r²SCAN+rVV10 gives VSe₅ [Cmcm] an interlayer sliding barrier of 3.34 meV/Å² and a barrier height for layer gliding (at the higher-barrier gap where there are two) of 3.34 meV/Å².
r²SCAN+rVV10 predicts that FeHfI6 [P-31c] has an interlayer sliding barrier of 1.40 meV/Å².